r2SCAN predicts that ordered Ba0.5Ca0.5AuP (space group No. 164) has a field gradient Vzz (Ba) of -5.38 ×10²¹ V/m², a field gradient's asymmetry (Ba) of 0.00, a quadrupole coupling size (Ba) of 30.7 MHz, a highest NQR line (Ba) of 15.3 MHz, a field gradient Vzz (Ca) of 0.00 ×10²¹ V/m² and a field gradient Vzz (P) of -6.62 ×10²¹ V/m². r2SCAN gives Ti2InC (space group R-3m) a field gradient Vzz (Ti) of 2.73 ×10²¹ V/m², a field gradient's asymmetry (Ti) of 0.00, a quadrupole coupling size (Ti) of 16.3 MHz, a highest NQR line (Ti) of 3.50 MHz, a field gradient Vzz (In) of -25.2 ×10²¹ V/m² and a field gradient's asymmetry (In) of 0.00. r2SCAN predicts that Mg3RhPd2In3 (space group No. 189) has a field gradient Vzz (Mg) of -0.41 ×10²¹ V/m², a field gradient's asymmetry (Mg) of 0.36, a quadrupole coupling size (Mg) of 1.95 MHz, a highest NQR line (Mg) of 0.571 MHz, a field gradient Vzz (Rh) of 3.15 ×10²¹ V/m² and a field gradient's asymmetry (Rh) of 0.00. r²SCAN+rVV10 gives Ba2GeSbTe5 (space group No. 36) a field gradient Vzz (Ge) of -4.35 ×10²¹ V/m², a field gradient's asymmetry (Ge) of 0.62, a quadrupole coupling size (Ge) of 20.6 MHz, a highest NQR line (Ge) of 3.33 MHz, a field gradient Vzz (Sb) of -10.0 ×10²¹ V/m² and a field gradient's asymmetry (Sb) of 0.62. r2SCAN gives Zr2FeCu (space group No. 123) a field gradient Vzz (Cu) of -0.16 ×10²¹ V/m², a field gradient's asymmetry (Cu) of 0.00, a quadrupole coupling size (Cu) of 0.836 MHz and a highest NQR line (Cu) of 0.418 MHz. r2SCAN predicts that SrAg2Zn10 (space group No. 69) has a field gradient Vzz (Sr) of -2.80 ×10²¹ V/m², a field gradient's asymmetry (Sr) of 0.96, a quadrupole coupling size (Sr) of 20.6 MHz, a highest NQR line (Sr) of 3.16 MHz, a field gradient Vzz (Ag) of -4.74 ×10²¹ V/m² and a field gradient's asymmetry (Ag) of 0.37. r2SCAN gives Mg2AgIn3 (space group Pmm2) a field gradient Vzz (Ag) of 3.96 ×10²¹ V/m² and a field gradient's asymmetry (Ag) of 0.85. r2SCAN predicts that Zr2Rh (space group No. 63) has a field gradient Vzz (Rh) of 3.74 ×10²¹ V/m² and a field gradient's asymmetry (Rh) of 0.99.